Computed values

Q: What does DFT-r2SCAN give for hexagonal GeTaS2 (P63/mmc)?
A: The reflectivity at 450 nm is 35 %, the reflectivity at 550 nm is 43 %, the reflectivity at 633 nm is 43 % and the reflectivity at 650 nm is 41 %.

Task: estimate the r2SCAN+rVV10 result for monoclinic lanthanum gold sulfide La5AuS4 (C2/m).
Answer: reflectivity at 450 nm 16 %, reflectivity at 550 nm 29 %, reflectivity at 633 nm 53 % and reflectivity at 650 nm 57 %

Q: What does DFT-r2SCAN give for orthorhombic copper sulfide Cu7S4 (Pnma)?
A: The reflectivity at 450 nm is 35 %, the reflectivity at 550 nm is 30 %, the reflectivity at 633 nm is 27 % and the reflectivity at 650 nm is 26 %.

Task: estimate the DFT-r2SCAN result for orthorhombic lanthanum nickel silicide La4Ni3Si (Pmm2).
Answer: reflectivity at 450 nm 53 %, reflectivity at 550 nm 54 %, reflectivity at 633 nm 54 % and reflectivity at 650 nm 54 %

Task: estimate the DFT-r2SCAN result for hexagonal intermetallic BaY2Zn6 (P6/mmm).
Answer: reflectivity at 450 nm 42 %, reflectivity at 550 nm 49 %, reflectivity at 633 nm 62 % and reflectivity at 650 nm 64 %

Task: estimate the DFT-r2SCAN result for ScZrGe2 (P2/c).
Answer: reflectivity at 450 nm 47 %, reflectivity at 550 nm 47 %, reflectivity at 633 nm 51 % and reflectivity at 650 nm 51 %

Q: What does DFT-r2SCAN give for orthorhombic tungsten semicarbide (Pnnm)?
A: The reflectivity at 450 nm is 51 %, the reflectivity at 550 nm is 54 %, the reflectivity at 633 nm is 60 % and the reflectivity at 650 nm is 60 %.

Q: What does DFT-r2SCAN give for tetragonal intermetallic Nb3Rh2Pd (P4/mmm)?
A: The reflectivity at 450 nm is 56 %, the reflectivity at 550 nm is 64 %, the reflectivity at 633 nm is 63 % and the reflectivity at 650 nm is 63 %.

Task: estimate the DFT-r2SCAN result for monoclinic intermetallic Mg6IrZn5 (P2/m).
Answer: reflectivity at 450 nm 74 %, reflectivity at 550 nm 76 %, reflectivity at 633 nm 78 % and reflectivity at 650 nm 78 %

Q: What does DFT-r2SCAN give for cubic intermetallic Sr2ZnGa (Fm-3m)?
A: The reflectivity at 450 nm is 68 %, the reflectivity at 550 nm is 61 %, the reflectivity at 633 nm is 58 % and the reflectivity at 650 nm is 58 %.

Task: estimate the DFT-r2SCAN result for rhombohedral sodium americium sulfide NaAmS2 (R-3m).
Answer: reflectivity at 450 nm 21 %, reflectivity at 550 nm 24 %, reflectivity at 633 nm 21 % and reflectivity at 650 nm 20 %

Q: What does DFT-r2SCAN give for hexagonal strontium zinc aluminum germanide Sr3ZnAl3Ge2 (P-62m)?
A: The reflectivity at 450 nm is 58 %, the reflectivity at 550 nm is 58 %, the reflectivity at 633 nm is 58 % and the reflectivity at 650 nm is 58 %.

Q: What does DFT-r2SCAN give for monoclinic calcium platinum silicide Ca2PtSi2 (C2/m)?
A: The reflectivity at 450 nm is 36 %, the reflectivity at 550 nm is 46 %, the reflectivity at 633 nm is 50 % and the reflectivity at 650 nm is 50 %.

Task: estimate the DFT-r2SCAN result for SrMgRh (P4/nmm).
Answer: reflectivity at 450 nm 51 %, reflectivity at 550 nm 57 %, reflectivity at 633 nm 55 % and reflectivity at 650 nm 55 %

Q: What does DFT-r2SCAN give for orthorhombic lead palladium oxide (Imma)?
A: The reflectivity at 450 nm is 35 %, the reflectivity at 550 nm is 34 %, the reflectivity at 633 nm is 33 % and the reflectivity at 650 nm is 32 %.

Task: estimate the DFT-r2SCAN result for orthorhombic intermetallic SrCaAu (Pnma).
Answer: reflectivity at 450 nm 65 %, reflectivity at 550 nm 69 %, reflectivity at 633 nm 69 % and reflectivity at 650 nm 69 %